According to r2SCAN, orthorhombic Sr3Mg4Ga4 [Immm] has a magnesium electric field gradient (Vzz) of -0.47 ×10²¹ V/m², a Mg quadrupolar asymmetry parameter ηQ of 0.43, a magnitude of the Mg quadrupole coupling constant of 2.25 MHz and a highest NQR transition frequency for Mg of 0.652 MHz. According to r2SCAN, monoclinic Tl4Si5O12 [C2/c] has a m*_DOS (electrons) of 1.9 m_0, a conduction band effective density of states Nc at room temperature of 6.7e+19 cm^-3, an energy of the next conduction band above the lowest one of 0.00 eV, a hole mass of 4.1 m_0, a mdh* of 6.3 m_0 and a Nv at room temperature of 3.9e+20 cm^-3. At the r2SCAN + spin-orbit coupling level, mobile holes (h⁺) in rhombohedral NaHoS2 [R-3m] shows a (PF/τ)_max (300 K) of 14 ×10¹⁰ W/(m K² s), a (PF/τ)_max (600 K) of 37 ×10¹⁰ W/(m K² s) and a (PF/τ)_max (900 K) of 59 ×10¹⁰ W/(m K² s). At the DD-RSH-CAM level, nitrogen substituting for oxygen (N(O)) in monoclinic Fr2ZrW3O12 [C2] (Wyck. 4c, x/a = 0.13, y/b = 0.69, z/c = 0.69) shows a (2+/3+) charge transition level above the VBM of 2.52 eV and a (2+/3+) charge transition level below the CBM of 3.13 eV.